Calculated properties

NiCuAg3 in Cm, No. 8, under an applied pressure of 16 GPa
functional: AM05
electronic density of states near the Fermi level (within about 0.2 eV): 0.388 states/eV per atom

ZrAuCuZn in F-43m, No. 216
functional: r2SCAN+SOC
electronic density of states near the Fermi level (within about 0.2 eV): 0.353 states/eV per atom
mean Fermi speed: 5.355 10⁵ m/s

TcCuF6 in R-3, No. 148, lattice parameters set to TcAgF6 values
functional: r2SCAN meta-GGA
remark: doubtful: the average over energy may be far from the value at the Fermi level itself, and can even change the other way
electronic density of states near the Fermi level (within about 0.2 eV): 1.756 states/eV per atom

Ni2AuIn2 in P3m1, No. 156
functional: DFT-LDA
electronic density of states near the Fermi level (within about 0.2 eV): 0.520 states/eV per atom

V6N in P-31m, No. 162
functional: r2SCAN-L
electronic density of states near the Fermi level (within about 0.2 eV): 1.377 states/eV per atom

RuNiGeSi in P21, No. 4
functional: WC
remark: doubtful: the average over energy may be far from the value at the Fermi level itself, and can even change the other way
electronic density of states near the Fermi level (within about 0.2 eV): 0.225 states/eV per atom

W2MoCo3 in Pmm2, No. 25
functional: DFT (PBEsol)
electronic density of states near the Fermi level (within about 0.2 eV): 1.129 states/eV per atom

SrRhNi in Imma
functional: r2SCAN+rVV10
electronic density of states near the Fermi level (within about 0.2 eV): 0.738 states/eV per atom

GeCSn6 in Cmm2, No. 35
functional: r2SCAN meta-GGA
remark: doubtful
electronic density of states near the Fermi level (within about 0.2 eV): 0.234 states/eV per atom

ScTi3In3 in P63/m, (0001) surface, 11.7 Å film
functional: r2SCAN meta-GGA
electronic density of states near the Fermi level (within about 0.2 eV): 1.017 states/eV per atom

B8 AlP
functional: DFT-LDA
electronic density of states near the Fermi level (within about 0.2 eV): 0.183 states/eV per atom
mean Fermi speed: 5.836 10⁵ m/s

CaY2As2 in P4/mbm, No. 127, (100)-oriented surface, slab thickness = 11.6 Å
functional: optB88-vdW
electronic density of states near the Fermi level (within about 0.2 eV): 0.455 states/eV per atom